Calculations on cubic ErTl (Pm-3m, cubic) with r²SCAN yield a bulk modulus K of 63 GPa.
Calculations on hexagonal GaZr3N2 (P63/mmc, hexagonal) with r²SCAN yield a bulk modulus K of 181 GPa.
With r²SCAN, we obtain for hexagonal Hf2Ta2VAlC4 (P63/mmc, hexagonal) a bulk modulus K of 214 GPa.
Calculations on kagome CsTi3Bi5 with BLYP yield a bulk modulus K of 18 GPa.
Calculations on monoclinic La2AuSn2 (C2/m, monoclinic) with r²SCAN yield a bulk modulus K of 69 GPa.
With r2SCAN+rVV10, we obtain for Y4IrTe3 (Cmmm) a bulk modulus K of 64 GPa.
Calculations on tetragonal Li2Ba3In5 (P4/mbm, tetragonal) with r²SCAN yield a bulk modulus K of 26 GPa.
With CHGNet 0.3.0 (machine-learned potential), we obtain for rhombohedral VInO3 (R-3, rhombohedral) a bulk modulus K of 132 GPa.
Calculations on rhombohedral CaCu3S3 (R-3, rhombohedral) with r²SCAN yield a bulk modulus K of 71 GPa.
With r2SCAN+rVV10, we obtain for double perovskite LiBa2ReO6 (Fm-3m, cubic) a bulk modulus K of 100 GPa.
With r2SCAN+D4, we obtain for trigonal TaBN (P-3m1, trigonal) a bulk modulus K of 108 GPa.
Calculations on cubic VRhBi (F-43m, cubic) with r2SCAN+rVV10 yield a bulk modulus K of 129 GPa.
Calculations on rhombohedral B4C (structure relaxed at the r²SCAN level) with AFQMC, under hydrostatic pressure (remark: in a supercell of 15 atoms, carried to the infinite crystal by the RPA) yield a bulk modulus K of 232 GPa. Experiment gives B4C (R-3m) a bulk modulus of 235 GPa (ambient, ultrasonic).
With MACE-MPA-0 (machine-learned potential), we obtain for tetragonal ZrRu2Si3 (I4/mmm, tetragonal) a bulk modulus K of 142 GPa.
Calculations on rhombohedral HgSn13Se26 (R-3, rhombohedral) with r2SCAN+rVV10 yield a bulk modulus K of 32 GPa.
Calculations on tetragonal Co3CuAl2 (P4mm, tetragonal) with GGA-PBEsol yield a bulk modulus K of 184 GPa.
Calculations on orthorhombic K2PdO2 (Immm, orthorhombic) with r²SCAN yield a bulk modulus K of 64 GPa.
With r2SCAN+rVV10, we obtain for monoclinic ordered VTe1.5Se0.5 (Pm, monoclinic) a bulk modulus K of 38 GPa.
With r²SCAN, we obtain for trigonal Ba3MgSb2O9 (P-3m1, trigonal) a bulk modulus K of 135 GPa.
Calculations on cubic TaMn4Ga (F-43m, cubic) with r²SCAN yield a bulk modulus K of 133 GPa.
With r2SCAN+rVV10, we obtain for tetragonal Sr2LaO3 (I4/mmm, tetragonal) a bulk modulus K of 110 GPa.
Calculations on antifluorite Mg2C with SevenNet-l3i5 (machine-learned potential) yield a bulk modulus K of 105 GPa. In experiments on Mg2C (Fm-3m), the bulk modulus is 87 GPa (cubic).
Calculations on PtGe4 (Ccce) with r²SCAN yield a bulk modulus K of 96 GPa.
Calculations on Zr2CuAl8 (P4/mmm) with r²SCAN yield a bulk modulus K of 107 GPa.
With GGA-PBEsol, we obtain for hexagonal LuVN2 (P63/mmc, hexagonal) a bulk modulus K of 254 GPa.
With r²SCAN, we obtain for monoclinic Sr3Ag2Zn2 (C2/m, monoclinic) a bulk modulus K of 32 GPa.
With r²SCAN, we obtain for monoclinic Sc2Si2O7 (P21/c, monoclinic) a bulk modulus K of 160 GPa.
Calculations on tetragonal SrPt2InSi (P4/nmm, tetragonal) with r²SCAN yield a bulk modulus K of 110 GPa.
With MACE-MPA-0 (machine-learned potential), we obtain for Ru3GaC (Pm-3m) a bulk modulus K of 311 GPa.
With r²SCAN, we obtain for orthorhombic W2Mo (Cmcm, orthorhombic) a bulk modulus K of 304 GPa.
Calculations on double perovskite La2MnTiO6 with r²SCAN yield a bulk modulus K of 160 GPa.
Calculations on tetragonal KO3 (I4/mcm, tetragonal) with r²SCAN yield a bulk modulus K of 22 GPa.